DFT results

PET-OMAD-S (machine-learned potential) run on Hf2Ru (P4/mmm) finished: enthalpy of formation = -0.48 eV atom⁻¹
PBEsol+D3(BJ) run on SrLu2Se4 (Fd-3m) (remark: doubtful: it includes the strain energy of another functional's geometry) finished: enthalpy of formation = -1.74 eV atom⁻¹